Calculated properties

compound & symmetry & system & theory & remark & result \\
\hline
Mg3Au2Zn intermetallic & Cmmm & - & DFT (r2SCAN) & - & ΔHf -0.45 eV per atom \\
Ga30As5S65 glass & - & - & r2SCAN+rVV10 & a learned potential made the glass & constant-volume specific heat (harmonic approximation, 100 K) 0.283 J/g·K; constant-volume specific heat (harmonic approximation, 150 K) 0.376 J/g·K; constant-volume specific heat (harmonic approximation, 200 K) 0.432 J/g·K; constant-volume specific heat (harmonic approximation, 250 K) 0.467 J/g·K; constant-volume specific heat (harmonic approximation, 300 K) 0.488 J/g·K; constant-volume specific heat (harmonic approximation, 400 K) 0.513 J/g·K \\
YPd3Al9 & R32 & - & DFT (r2SCAN) & - & reflectance (λ = 450 nm) 55 %; reflectance (λ = 550 nm) 50 %; reflectance (λ = 633 nm) 51 %; reflectance (λ = 650 nm) 51 % \\
barium cadmium aluminum sulfide BaCd4Al12S21 & Fmm2 & neutral vacant Cd site & r2SCAN+rVV10 & - & vacancy-induced Δμ_tot 0.00 μB \\
C14H10Br2Cu2N4 & C2/c & - & r2SCAN+rVV10 & - & G-modulus 6.7 GPa; elastic modulus 17.1 GPa; ν 0.27; crystallographic density Dx 2.28 g/cm^3; bulk modulus 9.0 GPa; universal anisotropy 3.2 \\
BeZn3S4 & P-4m2 & - & MACE-MPA-0+D3(BJ) (machine-learned potential) & - & lowest zone-centre optic mode frequency (negative when imaginary) 78.86 cm⁻¹ \\
Y3Ru2Hg intermetallic & P4/mmm & - & DFT (r2SCAN) & - & EFG tensor eigenvalue Vzz for Ru 2.68 ×10²¹ V/m²; quadrupole asymmetry parameter for ruthenium 0.00; unsigned quadrupole coupling constant (QCC) of Ru 29.8 MHz; highest pure quadrupole resonance frequency of ruthenium 8.95 MHz \\
zinc gallium oxide Zn2Ga2O5 & R3m & - & DFT (r2SCAN) & signs depend on the cell's orientation & electrooptic constant r33 0.17 pm/V; electrooptic constant r22 0.09 pm/V; electrooptic constant r13 -0.04 pm/V; electrooptic constant r51 -0.01 pm/V \\
TiNb12Al3 intermetallic & Pmmm & - & DFT (r2SCAN) & - & number of electrons in occupied 3d states per Ti atom 2.7; occupied Ti 3d band centre relative to EF -1.27 eV; number of electrons in occupied 4d states per Nb atom 4.3; occupied Nb 4d band centre relative to EF -1.79 eV; number of electrons in occupied 3p states per Al atom 2.2; occupied Al 3p band centre relative to EF -2.43 eV \\
zinc blende indium monophosphide & - & Se replacing P adjacent to Sn replacing In & hybrid DFT (HSE06) & - & net spin magnetic moment ms at defect charge +2 0 μB; net spin magnetic moment ms at defect charge +1 1 μB; net spin magnetic moment ms at defect charge 0 0 μB \\
TmPd2Si2 & I4/mmm & - & DFT (r2SCAN) & - & unscreened Drude plasma frequency ħω_p 5.60 eV; lowest of the three principal unscreened plasma energies 4.78 eV; lowest bulk plasmon energy 16.49 eV; −Re(ε)/Im(ε) at a wavelength of 633 nm 0.45; absorptance averaged over the solar spectrum in the opaque limit 39 %; T_vis of a 10 nm film 41 % \\
V2Al & I4/mcm & - & DFT (r2SCAN) & - & mean density of states in a window of roughly ±0.2 eV centred on EF 0.594 states/eV per atom; spin polarization near the Fermi level 4.65 %; highest spin moment of any atom 0.463 μB \\
BiYO3–Sr0.5Pb0.5HfO3 heterointerface, strained to Sr0.5Pb0.5HfO3 (001) & - & - & a dielectric-dependent hybrid+SOC & - & valence band discontinuity ΔEv (positive if higher in the first layer) 0.242 eV; calculated band gap of the first layer 3.59 eV; calculated band gap of the second layer 4.27 eV \\
potassium protactinium neptunium selenide K2PaNp2Se6 & C2/m & - & hybrid DFT (HSE06) & - & calculated electronic band gap 2.12 eV \\
Ba6TeSe5 & C2/m & at 300 K & r2SCAN+rVV10 & - & lattice thermal conductivity along the a axis 5.0 W/m-K; phonon thermal conductivity along b 4.4 W/m-K; κL along c 5.0 W/m-K \\
Ba3SrTi4O12 & I4mm & Ba migration by the vacancy mechanism, charge: 2, path: the easiest & r2SCAN on a learned potential's paths & - & migration energy 4.46 eV \\